We ran PBE+U on Ba2Sr2Co3F14 (P-62m) and found that its volume of the conventional unit cell (Z = 1) is 316.1 Å³ and its volume per atom is 15.05 Å³.
We ran r²SCAN on YAl4B (P6/mmm, No. 191) and found that its volume of the conventional unit cell (12 atoms) is 196.1 Å³.
We ran LDA+U on elpasolite K2NaCuF6 (remark: not the ground state) and found that its volume of the conventional unit cell (Z = 4) is 510.7 Å³ and its volume per atom is 12.77 Å³.
We ran mBEEF on Sr4Bi2O (I4mm) and found that its volume of the conventional unit cell (Z = 2) is 452.4 Å³ and its volume per atom is 32.32 Å³.
We ran r²SCAN on In2SSe2 (I41md, No. 109) and found that its volume of the conventional unit cell is 680.0 Å³ and its number of formula units Z is 4.
When W4Mo (I4/m, No. 87) is calculated with r²SCAN, the volume of the conventional unit cell is 158.5 Å³ and the number of formula units Z is 2.
We ran revPBE on RbTiO(AsO4) (Pna21) and found that its volume of the conventional unit cell (Z = 8) is 1026 Å³.
We ran r²SCAN on Sc6Al3GaN10 (Amm2, No. 38) and found that its volume of the conventional unit cell is 416.0 Å³ and its number of formula units Z is 2.
We ran GGA-PBEsol on Zr4N (Cmmm, No. 65) and found that its volume of the conventional unit cell (10 atoms) is 189.3 Å³.
When Co2SiGe (Cm, No. 8) is calculated with BEEF-vdW, the volume of the conventional unit cell is 202.5 Å³ and the number of formula units Z is 4.
When Ti3Nb2Al3 (Immm) is calculated with r²SCAN, the volume of the conventional unit cell is 267.7 Å³ and the number of atoms in the cell is 16.
We ran vdW-DF-cx on Ti2ZrS4Se2 (P3m1, No. 156) and found that its volume of the conventional unit cell is 183.5 Å³ and its number of atoms in the cell is 9.
When YZrAs (P4/nmm) is calculated with r²SCAN, the volume of the conventional unit cell (6 atoms) is 134.3 Å³.
We ran r²SCAN on HfCo3Al2 (P4/mmm) and found that its volume of the conventional unit cell (Z = 1) is 77.94 Å³.
When Na2BaSrAs2 (P-4m2, No. 115) is calculated with HSE, the volume of the conventional unit cell is 198.1 Å³ and the number of formula units Z is 1.
When Zr36O37 (Amm2, No. 38) is calculated with r²SCAN, the volume of the conventional unit cell is 1864 Å³ and the number of atoms in the cell is 146.
We ran GGA-PBEsol on K2HgAs (P63/mmc, No. 194) and found that its volume of the conventional unit cell (8 atoms) is 244.2 Å³ and its volume per atom is 30.53 Å³.
When TaMo3Se7Te (P3m1, No. 156) is calculated with r2SCAN+D3(BJ), the volume of the conventional unit cell (Z = 1) is 256.0 Å³.
When K2NiF4-type Rb2MgF4 (I4/mmm, No. 139) is calculated with LDA, the volume of the conventional unit cell is 212.2 Å³ and the number of formula units Z is 2.
We ran GGA-PBEsol on In7P4As3 (Cm, No. 8) and found that its volume of the conventional unit cell is 743.8 Å³ and its number of atoms in the cell is 28.
We ran HSE12 on Ti2Ge (I4/mcm, No. 140) and found that its volume of the conventional unit cell is 190.4 Å³ and its number of atoms in the cell is 12.
We ran r²SCAN on SnSi2Ge3 (P3m1, No. 156) and found that its volume of the conventional unit cell (Z = 1) is 141.8 Å³.
We ran r2SCANh on VO(PO4) (Cmcm) and found that its volume of the conventional unit cell is 356.2 Å³ and its number of formula units Z is 4.
When CsBa6Ti3Ru2O18 (P-3m1) is calculated with r2SCAN+rVV10, the volume of the conventional unit cell is 464.4 Å³, the number of formula units Z is 1 and the volume per atom is 15.48 Å³.
We ran r²SCAN on CSi4 (Imma, No. 74) and found that its volume of the conventional unit cell is 329.4 Å³ and its number of formula units Z is 4.
When ZrGeSeS3 (Cmc21, No. 36) is calculated with r2SCAN+rVV10, the volume of the conventional unit cell is 538.8 Å³, the number of atoms in the cell is 24 and the volume per atom is 22.45 Å³.
We ran r²SCAN on Bi3AuO6 (Cmc21) and found that its volume of the conventional unit cell is 650.0 Å³ and its number of atoms in the cell is 40.
When Zr2Ga (I4/mcm) is calculated with r2SCAN-L, the volume of the conventional unit cell is 244.4 Å³ and the number of formula units Z is 4.
When SnPb5O8 (P-1, No. 2) is calculated with r2SCAN+rVV10, the volume of the conventional unit cell (14 atoms) is 247.8 Å³ and the volume per atom is 17.70 Å³.
We ran r2SCAN+rVV10 on NiIn2Sb3 (P2, No. 3) and found that its volume of the conventional unit cell (Z = 12) is 2059 Å³.
We ran SCAN on alpha-CsHF2 (I4/mcm) and found that its volume of the conventional unit cell is 286.7 Å³ and its number of atoms in the cell is 16.
We ran PET-OMat (a learned potential that was trained on PBE), at its own relaxed structure and not DFT's on rhombohedral dibismuth tritelluride (R-3m, No. 166) and found that its volume of the conventional unit cell (hexagonal axes) is 557.2 Å³ and its number of atoms in the cell is 15.